{"compound": "monoclinic vanadium sesquioxide", "system": "inner-shell 2p3/2 electrons of V atoms", "method": "r2SCAN+U", "BE relative to the VBM [eV]": 514.55}
{"compound": "LaZnInS3", "space_group": "Pnma", "method": "r²SCAN", "electric field gradient (EFG) Vzz at lanthanum nuclei [×10²¹ V/m²]": 5.91, "EFG asymmetry parameter η at the La site": 1, "La NQCC (absolute value) [MHz]": 29.4, "max. NQR freq. (La) [MHz]": 5.63, "electric field gradient (EFG) Vzz at zinc nuclei [×10²¹ V/m²]": -4.35, "EFG asymmetry parameter η at the Zn site": 0.79}
{"compound": "MoCrIr2", "space_group": "I4/mmm, No. 139", "method": "r²SCAN", "unsigned on-site spin magnetic moment (Mo, w/ SOC) [Bohr magnetons]": 0.51, "unsigned on-site spin magnetic moment (Cr, w/ SOC) [Bohr magnetons]": 2.34}
{"compound": "h-boron nitride", "space_group": "P6_3/mmc, No. 194", "system": "4 GPa", "expt.": "BN (hexagonal (h-BN), P63/mmc) at ambient pressure: a = 2.504, c = 6.666 Å; BN (hexagonal, P63/mmc) at ambient pressure: density = 2.26 g/cm³ (polycrystal, pyrolytic BN, zero porosity)", "method": "r2SCAN+rVV10", "a [Å]": 2.495, "c-axis length [Å]": 6.040, "ρ [g/cm3]": 2.532, "average nearest-neighbor distance [Å]": 1.440, "distance from nitrogen to the closest atom in its first coordination shell [Å]": 1.440, "maximum distance from N to its first-shell neighbors [Å]": 1.440}